First-principles data

r2SCAN meta-GGA gives GeSb2Te4 (GST-124) (I-4m2, No. 119) a cell volume V of 445.2 Å³ and a number of formula units Z of 2.

SOGGA gives BaTa2O6 (barium metatantalate) (P4/mmm, No. 123) a volume of the conventional unit cell of 126.0 Å³ and a number of formula units Z of 1.

PET-OMAD-S (machine-learned potential) predicts that AlGa5P6 (Cm) has a cell volume V (24 atoms) of 484.0 Å³ and a volume per atom of 20.17 Å³.

r2SCAN meta-GGA gives ScTiMo2C4 (P-3m1) a conventional cell volume of 84.48 Å³ and a number of formula units Z of 1.

PBE+D3(BJ) predicts that orthorhombic TNSe has a unit cell volume of 679.7 Å³, a number of atoms in the cell of 32 and a volume per atom of 21.24 Å³.

DFT (PBEsol) gives OsPt2 (P-3m1, No. 164) a unit cell volume of 43.88 Å³, a number of formula units Z of 1 and a volume per atom of 14.63 Å³.

r2SCAN+rVV10 predicts that CsCuZrSe3 (Cmcm, No. 63) has a volume of the conventional unit cell of 634.1 Å³ and a number of formula units Z of 4.

r2SCAN meta-GGA predicts that CsCl-type iron monosilicide has a volume of the conventional unit cell (Z = 1) of 20.28 Å³ and a volume per atom of 10.14 Å³.

r2SCAN meta-GGA predicts that Ta2Cr2C3 (R-3m) has a unit-cell volume (hexagonal axes) of 235.2 Å³ and a number of atoms in the cell of 21.

LC-ωPBE predicts that InGa5NP4As (R3, No. 146) has a cell volume V (hexagonal axes) of 680.3 Å³ and a number of formula units Z of 3.

HSE06 hybrid DFT predicts that Rb3Cl2Br (P-3m1, No. 164) has a cell volume V (Z = 1) of 231.9 Å³ and a volume per atom of 38.65 Å³.

r2SCAN meta-GGA predicts that SrCdIn (Imm2) has a cell volume V of 350.4 Å³, a number of atoms in the cell of 12 and a volume per atom of 29.20 Å³.

PET-OMAD-S (machine-learned potential) gives ordered Cs1.5K0.5Se (P-4m2, No. 115) a volume of the unit cell of 270.1 Å³ and a number of atoms in the cell of 6.

r2SCAN+D3(BJ) predicts that CuAuHgSiSe4 (I-4, No. 82) has a conventional cell volume of 378.8 Å³ and a number of formula units Z of 2.

DFT (PBEsol) predicts that SnSi4C2Ge3 (Cm, No. 8) has a conventional cell volume of 347.8 Å³ and a number of formula units Z of 2.

PET-OMat-S+D3(BJ) (machine-learned potential) gives ZnSnO2 (P4mm) a cell volume (4 atoms) of 66.41 Å³.

r2SCAN meta-GGA gives Sm3O4F (R-3m, No. 166) a unit cell volume (hexagonal axes, Z = 6) of 694.1 Å³.

DFT (PBEsol) predicts that Sr2AsCl (R-3m, No. 166) has a cell volume V (hexagonal axes, 12 atoms) of 361.1 Å³.

r2SCAN+D3 predicts that RbSbAsF7 (P1, No. 1) has a volume of the conventional unit cell (10 atoms) of 173.9 Å³ and a volume per atom of 17.39 Å³.

r2SCAN+D4 gives trigonal elemental selenium (remark: doubtful: it relaxed to a cell whose proportions differ from the given one's by over 8%) a cell volume of 81.94 Å³ and a number of atoms in the cell of 3.

r2SCAN meta-GGA gives W2Pd (P4/nmm) a conventional cell volume (6 atoms) of 93.02 Å³ and a volume per atom of 15.50 Å³.

r2SCAN meta-GGA predicts that Na5FeS4 (I-42m, No. 121) has a unit cell volume (20 atoms) of 464.2 Å³.

DFT (PBEsol) gives N2H8AtCl (F-43m, No. 216) a unit cell volume (Z = 4) of 562.4 Å³.

DFT-LDA predicts that ordered Hg0.75Zn0.25S0.25Te0.75 (R3m, No. 160) has a volume of the conventional unit cell (hexagonal axes) of 713.0 Å³ and a number of atoms in the cell of 24.

r2SCAN meta-GGA gives PbSb2Te4 (R-3m, No. 166) a conventional cell volume (hexagonal axes, 21 atoms) of 722.0 Å³.

DFT (PBEsol) gives Cd6Cu (R-3, No. 148) (remark: doubtful: it relaxed to a cell whose proportions differ from the given one's by over 8%) a conventional cell volume (hexagonal axes, 21 atoms) of 406.2 Å³ and a volume per atom of 19.34 Å³.

PBE+D3(BJ) predicts that Au3CuBi2In2Sn (P3m1, No. 156) has a unit cell volume (Z = 1) of 217.3 Å³.

PET-OMAD-S (machine-learned potential) predicts that AuGaNI (R3m, No. 160) has a unit-cell volume (hexagonal axes) of 247.2 Å³ and a number of atoms in the cell of 12.

r2SCAN+rVV10 predicts that TlIn5Se8 (C2/m, No. 12) has a volume of the conventional unit cell (28 atoms) of 752.4 Å³.

DFT (PBEsol) predicts that spinel cadmium aluminum oxide has a unit cell volume of 592.0 Å³, a number of atoms in the cell of 56 and a volume per atom of 10.57 Å³.

PET-OMAD-S (machine-learned potential) predicts that Nb3VN4 (P3m1) has a cell volume (Z = 1) of 97.93 Å³.

DFT (PBEsol) gives TaSbO5 (I4mm, No. 107) a volume of the conventional unit cell of 259.9 Å³, a number of formula units Z of 2 and a volume per atom of 18.57 Å³.